Calculated properties

crystal & space group & functional & energy above the convex hull [meV/atom] & cohesive energy E$_c$ [eV per atom] & mass per unit volume [g/cm3] \\
\hline
RbLa$_2$CuS$_4$ & Cmcm & r²SCAN+rVV10 & 0.0 & 5.17 & 4.42 \\